Computed values

According to r2SCAN meta-GGA, CaZn3SeTeS2 [Pmm2] has a unit cell volume of 201.1 Å³, a number of formula units Z of 1 and a volume per atom of 25.14 Å³.
At the r2SCAN+D3(BJ) level, MgInAlO₄ [#74] shows a cell volume V (Z = 4) of 308.7 Å³.